Computed values

tetragonal O4 Tc1 Tl1 [No. 88]; DFT (PBEsol); cell volume V (24 atoms): 418.9 Å³
tetragonal O6 Pb2 Ti1 Zr1 [No. 123]; MACE-MPA-0+D3(BJ) (machine-learned potential); cell volume V: 135.3 Å³; number of atoms in the cell: 10
LaTiPb [P63/mmc]; DFT (PBE); cell volume V (6 atoms): 157.8 Å³
orthorhombic Ca1 Mg1 O6 Pd2 [No. 38]; r2SCAN meta-GGA; cell volume V: 211.8 Å³; number of atoms in the cell: 20; volume per atom: 10.59 Å³
tetragonal Co1 N1 Pt1 [No. 123]; r2SCAN meta-GGA; cell volume V: 32.85 Å³; number of formula units Z: 1
Zn4Po3Se [I-42m]; r2SCAN meta-GGA; cell volume V: 466.6 Å³; number of atoms in the cell: 16
Se1 Zn1; PET-OMat-S+D3(BJ) (machine-learned potential); cell volume V (Z = 4): 181.4 Å³
trigonal Ba1 Fe2 O4 [No. 162]; r²SCAN+U; cell volume V (14 atoms): 222.0 Å³; volume per atom: 15.86 Å³
SrCaCd2F8 [I-4m2]; r2SCAN meta-GGA; cell volume V (24 atoms): 333.4 Å³
orthorhombic In1 Ta3 [No. 65]; DFT (PBEsol); cell volume V: 147.6 Å³; number of atoms in the cell: 8; volume per atom: 18.45 Å³
triclinic C4 Hg1 Mg1 N4 S4 [No. 2]; r2SCAN meta-GGA; cell volume V: 266.4 Å³; number of atoms in the cell: 14
trigonal Hg2 Mg1 Te4 Zn1 [No. 156]; PET-OMAD-S (machine-learned potential); cell volume V (8 atoms): 260.9 Å³; volume per atom: 32.61 Å³